Within the RPA on the bulk modulus (on r2SCAN's orbitals), rhombohedral La3Th3PaO13 (No. 146) is found to have a bulk modulus K calculated within the RPA of 174 GPa.